First-principles data

Calculations on Ta2S5 (C2/m, monoclinic) with r²SCAN+rVV10 yield a magnetic moment of 0.00 μB/formula unit.

With HSEsol, we obtain for Cd3ZnSe4 (P-43m, cubic) a magnetic moment of 0.00 μB/formula unit.

Calculations on Ni2PdCl6 (P21/m, monoclinic) with r²SCAN+rVV10 yield a magnetic moment of 0.00 μB/formula unit.

Calculations on AlTi3N5 (P3m1) with r2SCAN meta-GGA yield a magnetic moment of 0.00 μB/formula unit.

With GGA-PBEsol, we obtain for RbOs2O6 (Fd-3m) a magnetic moment of 0.00 μB/formula unit.

With r2SCAN meta-GGA, we obtain for FeCoGe2 (R3m) (remark: the magnetic order is undecided) a magnetic moment of 0.00 μB/formula unit.

With r2SCAN meta-GGA, we obtain for CoCu5Pd3 (Imm2, orthorhombic) (remark: another spin order may be lower) a magnetic moment of 2.50 μB/formula unit.

Calculations on HfNbN3 (R-3, rhombohedral) with HSE06+D3 yield a magnetic moment of 0.00 μB/formula unit.